Calculated properties

Compound; Symmetry; Functional; Remark; Result
Ga3O3N; R-3m, rhombohedral; r2SCAN; -; theoretical E_g^dir 2.46 eV
BaSr2Mg6N6; P-31m; HSE06; -; "theoretical E_g^dir 2.79 eV; theoretical energy gap including spin-orbit interaction 2.63 eV"
Cr2O5; Pmmn, orthorhombic; HSE06; -; theoretical E_g^dir 3.13 eV
CoLi2F5; C2/c, monoclinic; HSE06; -; theoretical E_g^dir 4.21 eV
Cu3Ho2RbS5; Cmcm, orthorhombic; r2SCAN; 4f levels left out; theoretical E_g^dir 1.77 eV
ReZnO3F3; Pmn21, orthorhombic; HSE06; -; "theoretical E_g^dir 4.79 eV; theoretical energy gap including spin-orbit interaction 4.55 eV"
Sr3O5H4; P-3m1, trigonal; r2SCAN+rVV10; -; theoretical E_g^dir 3.91 eV
YbIrF6; Fm-3m; HSE06; -; theoretical E_g^dir 2.67 eV